Formula & Symmetry & Theory & Result \\
\hline
Zn4Ni5Fe & No. 123 & r²SCAN & reflectivity for light of wavelength 450 nm 50 %; reflectivity for light of wavelength 550 nm 57 %; reflectivity for light of wavelength 633 nm 62 %; reflectivity for light of wavelength 650 nm 63 % \\
Au3Ca & No. 194 & r²SCAN & ratio of absorption cross-section to particle volume for a small sphere suspended in water at wavelengths of 400 to 700 nm 32 μm²/μm³; ratio of absorption cross-section to particle volume for a small sphere suspended in water at wavelengths of 700 to 1350 nm 3.2 μm²/μm³ \\
BaIn4Bi2 & C2/m & SG4 & density of states N(E) averaged over approximately E_F ± 0.2 eV 0.509 states/eV per atom \\
NiCoV4O12 & P1 & r2SCAN+U & shear modulus μ 34.2 GPa; Young modulus 87.8 GPa; Poisson's ratio 0.28; crystallographic density D_x 3.58 g cm⁻³; K 66.8 GPa; A_U 0.32 \\